Q: What does r2SCAN give for Sr2CoCuP2 [P-6m2]?
A: The DOS(E$_F$) is 0.050 per eV per atom.